Mg2MnF6 (P-31m) by DFT (r2SCAN) (remark: without scattering by spins) => lattice thermal conductivity along a at 300 K by the Boltzmann equation in r2SCAN 8.63 W/(m K), lattice thermal conductivity along b at 300 K by the Boltzmann equation in r2SCAN 8.63 W/(m K), lattice thermal conductivity along c at 300 K by the Boltzmann equation in r2SCAN 6.77 W/(m K), mean lattice thermal conductivity with one isotope of each element at 300 K by the Boltzmann equation in r2SCAN 8.04 W/(m K), lattice thermal conductivity in its best direction at 300 K by the Boltzmann equation in r2SCAN 8.63 W/(m K)
AlHf₆N (R3̄) by DFT (r2SCAN) => electrons per atom (filled shells, Hf 5d) 2.9, band centre from the Fermi level (filled shells, Hf 5d) -1.76 eV, electrons per atom (filled shells, Al 3p) 2.5, band centre from the Fermi level (filled shells, Al 3p) -2.37 eV, electrons per atom (filled shells, N 2p) 4.1, band centre from the Fermi level (filled shells, N 2p) -5.36 eV
SnMgLi₂Se₄ (I4̄) by DFT (PBEsol) => volume 25.6 Å³/atom
α-BiB₃O₆ (C2) by AM05 (remark: it relaxed far from the starting structure) => calculated least direct gap 4.32 eV
BiBaO₃ (Imma) by hybrid DFT (HSE06) => calculated band gap with spin-orbit coupling 0.00 eV
HfSc₂N₃ (P3̄m1) by DFT (r2SCAN) (remark: metallic, and in good metals electrons carry most of the heat) => electronic thermal conductivity by Wiedemann Franz at 300 K 55 W/(m K), bulk over shear modulus 1.29, longitudinal sound speed 7.94 km/s, transverse sound speed 4.91 km/s, mean sound speed 5.41 km/s, Debye temperature 715 K, minimum lattice thermal conductivity 1.9 W/(m K)
AgPd₃ (Pm3̄m) by DFT (r2SCAN) => permittivity at 633 nm (ε1) -11, permittivity at 633 nm (ε2) 17
AcIrZn (P63/mmc) by DFT (r2SCAN) => permittivity at 633 nm (ε1) 2.2, permittivity at 633 nm (ε2) 27
Bi₃Sr₅ (P6₃/mcm) by r²SCAN+rVV10 => states at Fermi level with spin-orbit coupling 0.04 per eV per atom
MoW₂Se₂S₄ (P6̄m2) by DFT (r2SCAN) => refractive indices for light polarised (across c) 3.715, refractive indices for light polarised (along c) 2.259
Mn₂PrSi₂ (I4/mmm), (001) slab, Pr termination above Si by DFT (r2SCAN) => work function 2.51 eV
D022 Al₃Nb (I4/mmm), (110) slab by DFT (r2SCAN) => work function 4.08 eV
ZrAsTe (Immm) by DFT (r2SCAN) => sunlight absorbed by an opaque piece 55 %, daylight through a 10 nm film 35 %, width of hyperbolic range 0.00 eV, mean interband ε2 from 800 to 2500 nm 19
Li2Ba3V2O7Cl4 (C2/m) by hybrid DFT (HSE06) => calculated least direct gap 4.59 eV, calculated band gap with spin-orbit coupling 4.54 eV
InPt₂Ge (Pbcm) by DFT (r2SCAN) => unscreened plasma energy of free electrons 5.63 eV, least unscreened plasma energy over polarisations 4.92 eV, lowest plasmon 13.53 eV, plasmonic quality −ε1/ε2 at 633 nm 0.55, sunlight absorbed by an opaque piece 35 %
SnInNi₂O₆ (R3) by r²SCAN+U => calculated band gap with spin-orbit coupling 0.00 eV
Ba5SrO6 (C2/m), interstitial O, in the growth that favours it most by r²SCAN with HSE06 band edges (remark: further charges may be stable) => formation energy with Fermi level at valence band top (charge 0) 0.75 eV, formation energy with Fermi level at valence band top (charge -1) 3.52 eV, formation energy with Fermi level at valence band top (charge -2) 5.16 eV
Y2TeS2 (Immm) by r²SCAN+rVV10 => rms displacement at 298 K (S, a) 0.094 Å, rms displacement at 298 K (S, b) 0.080 Å, rms displacement at 298 K (S, c) 0.108 Å
Ca3Ir4Ge4 (I-43m) by DFT (r2SCAN) => wavelength (dip in reflectance) 430 nm, reflectance (dip in reflectance) 31 %
WBe₃N₄ (I4̄2m) by hybrid DFT (HSE06) => complexity factor of the holes in HSE06 2.2, hole mass in HSE06, in the lightest direction 0.72 mₑ, hole mass in HSE06, in the heaviest direction 1.17 mₑ, least vertical distance from the holes' band to the next, near its edge, in HSE06 0.15 eV, assured complexity factor of the holes in HSE06 2.2, assured density-of-states mass of the holes in HSE06 1.65 mₑ
Ta2Co2AlSb (I-42d), at 600 K by DFT (r2SCAN) => cubic forces at classical thermal displacements percent of harmonic 15, four phonon percent of heat carrying phonons scattering 3, tunnelling percent of conductivity 3
C15H15ClF3NO3S (P-1) by r²SCAN+rVV10 => mean Bader basin volume (F) 14.8 Å³
RuNb₃Zr₂ (P6₃/mmc) by DFT (r2SCAN) => electrons per atom (filled shells, Zr 4d) 2.9, band centre from the Fermi level (filled shells, Zr 4d) -1.39 eV, electrons per atom (filled shells, Nb 4d) 4.3, band centre from the Fermi level (filled shells, Nb 4d) -1.84 eV, electrons per atom (filled shells, Ru 4d) 7.2, band centre from the Fermi level (filled shells, Ru 4d) -2.73 eV
ZnIrMnTa (I4̄m2) by DFT (r2SCAN) => shear modulus 53.3 GPa, Young's modulus 146 GPa, Poisson ratio 0.37, density 13.8 g/cm³, hydrostatic bulk modulus 194 GPa, universal anisotropy index 13